formula & space group & method & total magnetic moment per formula unit [μB] \\
\hline
KPd$_{2}$TlAl intermetallic & I4/mmm & r²SCAN+rVV10 & 0.00 \\
C$_{4}$GaNSi$_{4}$ & R3m & DFT-r2SCAN & 0.00 \\